First-principles data

r2SCAN meta-GGA predicts that SnRhZr10Sb4 (No. 97) has a cell volume V of 697.3 Å³ and a number of formula units Z of 2. r²SCAN+rVV10 gives TaSbS4 (No. 12) a cell volume V of 1092 Å³ and a number of formula units Z of 8. r2SCAN meta-GGA gives Hf3C2N (No. 139) a cell volume V of 146.4 Å³, a number of atoms in the cell of 12 and a volume per atom of 12.20 Å³. r²SCAN+rVV10 predicts that Hg2In4O2SeS4Cl2 (Pm) has a cell volume V (Z = 2) of 705.6 Å³ and a volume per atom of 23.52 Å³. DFT (PBEsol) gives Cu5NiSn3Sb3 (R3) a cell volume V (hexagonal axes) of 657.8 Å³ and a number of atoms in the cell of 36. MS-PBEl predicts that SrBi2In2O7 (R32) has a cell volume V (hexagonal axes, 36 atoms) of 741.7 Å³. r2SCAN meta-GGA predicts that YP (No. 225) has a cell volume V of 183.4 Å³, a number of atoms in the cell of 8 and a volume per atom of 22.93 Å³. r2SCAN meta-GGA predicts that RhVTaTi (No. 216) has a cell volume V (16 atoms) of 241.4 Å³ and a volume per atom of 15.09 Å³.